Computed values

Calculations on a silicon atom occupying a phosphorus lattice site in orthorhombic LaPS [Pnma] (12.5% Si doping) with DFT (PBEsol) yield a computed energy gap between occupied and unoccupied states of 0.000 eV.
With DFT (r2SCAN), we obtain for KBa4B3N6 [Im-3m] a magnetization M of 0.00 μB per atom.
Calculations on tetragonal ordered Cs0.25K0.25Na0.5Li3SiO4 [I4/m] with DFT (r2SCAN) yield a modulus of rigidity (G) of 43.1 GPa, a Young's modulus of 108 GPa, a Poisson's coefficient ν of 0.25, a density ρ of 2.89 g/cc, a bulk modulus B of 72.1 GPa and a universal anisotropy factor A_U of 0.14.
Calculations on tetragonal Ca2Pt7GaSi3 (calcium platinum gallium silicide) [I-4m2] with DFT (r2SCAN) yield a 400–700 nm absorption cross section per volume of a sphere in water in the small-particle limit of 16 μm²/μm³ and a 700–1350 nm absorption cross section per volume of a sphere in water in the small-particle limit of 4.0 μm²/μm³.
Calculations on La5Pb3 [P63/mcm] with DFT (r2SCAN) yield a formation energy per atom of -0.75 eV atom⁻¹. Experimentally, La5Pb3 (P63/mcm) has a formation enthalpy of -575.7 kJ/mol (direct isoperibol calorimetry).
Calculations on C17H10N5O8Te4 [P-1] with r2SCAN+D3(BJ) (remark: without LO-TO splitting) yield a highest optical phonon frequency at Γ of 3299 cm-1.
Calculations on HfZr3C2 [P-3m1] with DFT (r2SCAN) yield a computed energy gap of 0.00 eV.
Calculations on tetragonal Ba8Zr3Sb4O24 [I4/mmm] with hybrid DFT (HSE06) yield a computed band gap including spin-orbit coupling of 5.11 eV.
Calculations on orthorhombic ordered In0.8Al0.2P0.2As0.8 [Imm2] (under 4.5 GPa) with CHGNet 0.3.0 (machine-learned potential) yield a minimum optical phonon frequency ω_min at the Γ point (imaginary modes negative) of -33.53 cm-1.
Calculations on trigonal Tl2PbS2 (thallium lead sulfide) [P-3m1] with r2SCAN+rVV10 yield a density ρ of 7.90 g/cc, an E_hull (compound itself excluded from the hull) of 6 meV/atom, a cohesive energy E_c of 3.31 eV atom⁻¹ and a DOS at the Fermi level of 0.01 per eV per atom.
With DFT (r2SCAN), we obtain for VCo2Pd [R-3m] a V_zz(Co) of -1.73 ×10²¹ V/m², a Co quadrupolar asymmetry parameter η_Q of 0.15, a magnitude of e²qQ/h at the Co site of 17.6 MHz, a highest NQR transition frequency for Co of 3.76 MHz, a V_zz(Pd) of -6.03 ×10²¹ V/m² and a Pd quadrupolar asymmetry parameter η_Q of 0.42.
With DFT (r2SCAN), we obtain for orthorhombic TiCoP (titanium cobalt phosphide) [Pnma] a mean onsite force constant of the titanium atoms of 205 N/m, a mean onsite force constant of the cobalt atoms of 209 N/m and a mean onsite force constant of the phosphorus atoms of 258 N/m.
Calculations on p-type carriers in monoclinic ordered Hf0.5Ti0.5S3 [Pm] with HSE06 + SOC yield a 900 K Seebeck coefficient when doped to 1e+18 carriers per cubic centimeter of 708 μV K⁻¹, a 900 K Seebeck coefficient when doped to 1e+19 carriers per cubic centimeter of 511 μV K⁻¹, a 900 K Seebeck coefficient when doped to 1e+20 carriers per cubic centimeter of 316 μV K⁻¹ and a 900 K Seebeck coefficient when doped to 1e+21 carriers per cubic centimeter of 144 μV K⁻¹.
Calculations on an oxygen vacancy defect in monoclinic Li6Ho(BO3)3 [P2_1/c] (at (0.41, 0.55, 0.32) on a 4e lattice site) with hybrid DFT (HSE06) (remark: 4f levels left out) yield a (+2/+1) CTL above the VBM of 3.15 eV, a (+2/+1) CTL below the CBM of 3.44 eV, a (+1/0) CTL above the VBM of 3.35 eV, a (+1/0) CTL below the CBM of 3.24 eV, a (0/-1) CTL above the VBM of 6.19 eV and a (0/-1) CTL below the CBM of 0.40 eV.
With DFT (r2SCAN), we obtain for rhombohedral MnNi4Zn3 intermetallic [R-3m] a free-carrier plasma frequency of 5.86 eV, an rms band velocity at the Fermi level of 7.29 ×10⁵ m/s, a ρλ of 11.2 ×10⁻¹⁶ Ω m², a minimum plasma frequency of 5.62 eV, a Drude plasma energy (maximum over directions) of 5.97 eV and a product of bulk resistivity and mean free path (ρ_0λ) along the optimal axis of 10.7 ×10⁻¹⁶ Ω m².
With DFT (r2SCAN), we obtain for orthorhombic CrFeB (chromium iron boride) [Ima2] a formation energy per atom of -0.17 eV atom⁻¹.
Calculations on Bi2B8O15 [P-1] with DFT (r2SCAN) yield a Pugh's ratio B/G of 1.35, a longitudinal acoustic velocity of 3.86 km/s, a transverse sound velocity of 2.36 km/s, an average speed of sound of 2.60 km/s, a characteristic Debye temperature Θ of 338 K and a κ_ph,min of 0.91 W m-1 K-1.
With DFT (r2SCAN), we obtain for the (100) surface plane of monoclinic Zr2Ti2N3 (zirconium titanium nitride) [C2/m] (outermost layer N, subsurface Zr and, on the other side, outermost layer Zr, subsurface Ti) an averaged surface energy E_surf of 2.76 J/m2 and an average of the principal surface stresses (mean of both faces, tension positive) of -0.1 N/m.
Calculations on hcp Li [P63/mmc] with DFT (r2SCAN) yield a number of electrons outside the atoms per formula unit of 0.83.
With r2SCAN + SOC, we obtain for La3Ga4Cl [I4/mcm] (remark: The undoped crystal's own electrons and holes change the coefficient by 10 μV/K or more up to 10²¹ per cm³ at 300 K, up to 10²¹ at 600 K and up to 10²¹ at 900 K, and the second set's often at heavier doping and lower temperature too. Those values, of which some even have their sign reversed, hang on the overlap, and on giving electrons and holes the same relaxation time. r2SCAN can close a real gap. HSE06 gives these bands no gap) a S (undoped, 300 K) of -4 μV K⁻¹, a S (undoped, 600 K) of -2 μV K⁻¹ and a S (undoped, 900 K) of 3 μV K⁻¹.
Calculations on CsGaH2 [Pnma] with DFT (r2SCAN) yield a r²SCAN energy gap without spin-orbit interaction of 1.59 eV.
With BEEF-vdW, we obtain for MgHg3Se2Te2 [Cmmm] an average volume per atom of 27.6 Å³ per atom.
With DFT (PBEsol), we obtain for orthorhombic RuIr2 intermetallic [Cmcm] an average volume per atom of 13.8 Å³ per atom.
With DFT (r2SCAN), we obtain for a dilute P solute in ZrTi7N8 [Fm-3m] (remark: it replaces N; with a chemical potential of -2.92 eV for the replaced atom) a ΔH_sol (elemental solute reference) of 0.70 eV.
Calculations on LaCuTe2 [P21/c] with DD-r2SCANH with spin-orbit coupling yield a smallest vertical gap relative to the band gap E_g, both from DD-r2SCANH of 0.00 eV.
With DFT (r2SCAN), we obtain for tetragonal AgGa5Sn intermetallic [P4/mmm] an average volume per atom of 20.0 Å³ per atom.
Calculations on an antimony atom occupying a silicon site in amorphous N57.14Si42.86 with hybrid DFT (HSE06) (remark: this method missed its lab check in oxides; a learned potential made the glass) yield a standard deviation over sites of the vertical charge transition level above the VBM, charge +1 to 0 of 0.89 eV, a standard deviation over sites of the vertical charge transition level above the VBM, charge 0 to +1 of 0.38 eV, a standard deviation over sites of the vertical charge transition level above the VBM, charge 0 to -1 of 0.66 eV and a standard deviation over sites of the vertical charge transition level above the VBM, charge -1 to 0 of 0.14 eV.
With r2SCAN+rVV10, we obtain for monoclinic BaSr3Ir intermetallic [P2_1] a Fermi-level density of states g(E_F) in the presence of SOC of 0.62 per eV per atom.
Calculations on hexagonal Pd2Ge (+3% (0001) biaxial strain) with DFT (r2SCAN) yield a minimum optical phonon frequency ω_min at the Γ point (imaginary modes negative) of 56.32 cm-1.
Calculations on p-type carriers in orthorhombic CaScO(BO3) [Pnma] with HSE06 + SOC yield a 600 K Seebeck coefficient when doped to 1e+18 carriers per cubic centimeter of 725 μV K⁻¹, a 600 K Seebeck coefficient when doped to 1e+19 carriers per cubic centimeter of 527 μV K⁻¹, a 600 K Seebeck coefficient when doped to 1e+20 carriers per cubic centimeter of 330 μV K⁻¹ and a 600 K Seebeck coefficient when doped to 1e+21 carriers per cubic centimeter of 146 μV K⁻¹.
Calculations on p-type carriers in rhombohedral CaGeF6 [R-3] with HSE06 + SOC (remark: The holes are so heavy that they may hop rather than move in bands, which the calculation assumes) yield a max. power factor/τ (T = 300 K) of 6.0 ×10¹⁰ W/(m K² s), a max. power factor/τ (T = 600 K) of 6.3 ×10¹⁰ W/(m K² s) and a max. power factor/τ (T = 900 K) of 5.8 ×10¹⁰ W/(m K² s).
With DFT (r2SCAN), we obtain for the (310) surface plane of tetragonal Nb8Re intermetallic [I4/mmm] a work function of 3.95 eV.